Simulation summary

[DFT-r2SCAN] Na2MoO2F4 (P21/c): m* of holes at 10° from the a-axis = 8.6 m_0, hole effective mass along the b axis = 12 m_0, hole effective mass at 10° from the normal to the ab plane = 21 m_0
[r2SCAN+rVV10] Cd4TeSe2S (I-42m, no. 121): splitting of the top two valence bands = 0.00 eV
[DFT-HSE06] NaRbO (P4/nmm, no. 129): calculated lowest direct bandgap = 3.80 eV, bandgap calculated with spin–orbit coupling (SOC) = 3.66 eV
[HSE06+SOC] AuNaF4 (I4/mcm, no. 140), electrons as charge carriers: (S²σ/τ)_max at T = 300 K = 23 ×10¹⁰ W/(m K² s), (S²σ/τ)_max at T = 600 K = 35 ×10¹⁰ W/(m K² s), (S²σ/τ)_max at T = 900 K = 36 ×10¹⁰ W/(m K² s)
[HSE06+SOC] beta-RuP4: intrinsic σ/τ at 900 K = 8.3e-05 ×10¹⁸ per Ω m s
[DFT-r2SCAN] GaAl7N8 (Cm) (remark: signs depend on the cell's orientation): EO coefficient r11 = -2.07 pm/V, EO coefficient r21 = 0.72 pm/V, EO coefficient r31 = 0.71 pm/V, EO coefficient r53 = 0.46 pm/V, EO coefficient r62 = 0.46 pm/V, EO coefficient r23 = -0.09 pm/V
[r2SCAN+rVV10] Ga6GeTe10 (C2, no. 5): energy above the convex hull = 6 meV/atom, cohesive energy per atom = 3.12 eV/atom, D_calc = 5.54 g/cc, formation energy with SOC = -0.332 eV/atom
[r2SCAN-L] V2NaScO7 (C2, no. 5): cell volume per atom = 14 A^3/atom